{"compound": "Zr3As4", "space_group": "I-43d", "method": "r²SCAN+SOC", "unit-cell volume [Å³]": 544.4, "number of atoms in the cell": 28, "volume per atom [Å³]": 19.44}
{"compound": "YSF (yttrium fluorosulfide)", "space_group": "P-62m", "method": "r²SCAN", "unit-cell volume [Å³]": 147.7, "number of formula units Z": 3}
{"compound": "LiNbO2 (lithium niobite)", "space_group": "R3m", "method": "r²SCAN", "unit-cell volume (hexagonal axes) [Å³]": 115.5, "number of atoms in the cell": 12}
{"compound": "MnCrF6", "space_group": "P2/m", "method": "r²SCAN+U", "unit-cell volume (8 atoms) [Å³]": 106.9}